DFT results

| compound | symmetry | theory | remark | result |
|---|---|---|---|---|
| GeSi<sub>3</sub>O<sub>8</sub> | #65 | DFT (LDA) | - | unit cell volume 195.0 Å³; number of formula units Z 2; volume per atom 8.124 Å³ |
| HgZn<sub>2</sub>O<sub>3</sub> | #7 | r²SCAN+rVV10 | - | unit cell volume 930.2 Å³; number of formula units Z 12; volume per atom 12.92 Å³ |
| Y<sub>2</sub>Au<sub>3</sub>Zn<sub>9</sub> | #63 | DFT-r2SCAN | - | cell volume (Z = 4) 946.4 Å³; volume per atom 16.90 Å³ |
| 1T-TiS2 | P-3m1 | B3LYP | it relaxed far from the starting structure | conventional cell volume 107.8 Å³; number of atoms in the cell 3 |
| CaAl<sub>2</sub>TaS<sub>6</sub> | #2 | r²SCAN+rVV10 | - | volume of the unit cell 927.6 Å³; number of formula units Z 4; volume per atom 23.19 Å³ |
| YNiRhGa2 | P4/nmm | DFT-r2SCAN | - | unit-cell volume (10 atoms) 167.4 Å³; volume per atom 16.74 Å³ |
| Mn4AlIn3 | I4/mmm | MACE-MPA-0 (machine-learned potential) | - | unit cell volume (16 atoms) 266.2 Å³; volume per atom 16.63 Å³ |
| C<sub>5</sub>H<sub>3</sub>BrOS | #14 | r²SCAN+D3(BJ) | - | unit cell volume 589.6 Å³; number of formula units Z 4; volume per atom 13.40 Å³ |
| CO2 | C2/c | rVV10 | - | cell volume V 182.0 Å³; number of atoms in the cell 12; volume per atom 15.16 Å³ |
| NiCu<sub>2</sub> | #71 | DFT-r2SCAN | - | cell volume V (6 atoms) 66.18 Å³; volume per atom 11.03 Å³ |
| YFePdSi2 | I-4m2 | SevenNet-l3i5 (machine-learned potential) | - | conventional cell volume 160.3 Å³; number of atoms in the cell 10 |
| B<sub>4</sub>NP<sub>2</sub>As | #25 | GFN1-xTB (tight binding) | doubtful: it relaxed to a cell whose proportions differ from the given one's by over 8% | cell volume 113.4 Å³; number of atoms in the cell 8 |
| HgCr2S4 | Fd-3m | optB86b-vdW | - | unit cell volume 1080 Å³; number of atoms in the cell 56 |
| Sc3GeN | P4/mbm | PET-MAD-S 1.6 (machine-learned potential) | - | unit cell volume (Z = 2) 163.6 Å³ |
| RbKSr2Sb2 | P4mm | PET-OMat-S (machine-learned potential) | - | unit-cell volume 273.7 Å³; number of formula units Z 1 |
| Hf2TaGe6 | C222 | DFT-r2SCAN | - | volume of the conventional unit cell (Z = 2) 305.6 Å³ |
| TiRh<sub>2</sub>Li | #123 | DFT-PBEsol | - | cell volume 52.52 Å³; number of atoms in the cell 4 |
| h-MgO | P63/mmc | PBE+D3(BJ) | - | unit cell volume (Z = 2) 44.10 Å³ |
| LaAuSb2 | P4/nmm | BEEF-vdW | - | unit cell volume 216.0 Å³; number of formula units Z 2 |
| Cu2Mg2Se2S | P3m1 | HSEsol | - | unit cell volume (Z = 1) 123.1 Å³ |
| Pd2Ni | C2/m | DFT-PBEsol | - | cell volume V 160.2 Å³; number of atoms in the cell 12 |
| Ge<sub>2</sub>BiSbSe<sub>5</sub> | #160 | r²SCAN+rVV10 | - | volume of the unit cell (hexagonal axes) 703.6 Å³; number of atoms in the cell 27; volume per atom 26.06 Å³ |
| Mg<sub>2</sub>Al<sub>3</sub>GaO<sub>8</sub> | #166 | DFT-r2SCAN | - | unit cell volume (hexagonal axes) 406.1 Å³; number of formula units Z 3; volume per atom 9.669 Å³ |
| wurtzite InSb | - | HSEsol | - | unit cell volume 135.7 Å³; number of atoms in the cell 4 |
| HfTiN | #65 | DFT-PBEsol | - | unit cell volume (Z = 4) 162.2 Å³ |
| CaSn<sub>2</sub>Zn<sub>3</sub>O<sub>6</sub> | #99 | rev-vdW-DF2 | - | unit-cell volume 194.5 Å³; number of formula units Z 1; volume per atom 16.21 Å³ |
| CsPd<sub>2</sub>Cl<sub>5</sub> | #62 | r²SCAN+rVV10 | - | unit cell volume (Z = 4) 851.5 Å³ |
| NaCd<sub>2</sub>InS<sub>4</sub> | #121 | DFT-r2SCAN | - | volume of the conventional unit cell 416.0 Å³; number of formula units Z 2; volume per atom 26.00 Å³ |
| SnAs3 | R-3m | DFT-r2SCAN | - | unit cell volume (hexagonal axes) 585.8 Å³; number of formula units Z 6 |
| demicheleite-(Cl) (BiSCl) | - | MS2 | - | cell volume 325.1 Å³; number of formula units Z 4 |
| LaNi2As2 | Fmmm | HISS+SOC | - | volume of the unit cell (Z = 4) 334.5 Å³ |
| RuIrF<sub>6</sub> | #148 | DFT-r2SCAN | - | unit cell volume (hexagonal axes) 292.3 Å³; number of formula units Z 3 |